At the DFT (r2SCAN) level, La₃Pd₄Al₄ [Immm] shows an energy above hull of 0.0 meV/atom, a cohesive energy of 4.74 eV/atom, a states at Fermi level of 0.44 per eV per atom, an unenhanced Sommerfeld coefficient of 11.3 mJ/(mol K²) and a density of 6.94 g/cm³.